With r2SCAN+rVV10, we obtain for Ag2SiS3 (001) grown on CaO (100) an ideal work of separation (W_sep) of 0.59 J m⁻², a minimum distance across the interface d_min of 2.26 angstrom and an interface dipole barrier of 1.10 eV.
Calculations on P42/mnm Ti2N(110) on P63/mmc AlTi4N3(0001) with r2SCAN+rVV10 yield an ideal work of separation (W_sep) of 3.67 J m⁻², a minimum distance across the interface d_min of 2.53 angstrom and a Φ(Ti2N) − Φ(AlTi4N3) of -1.40 eV.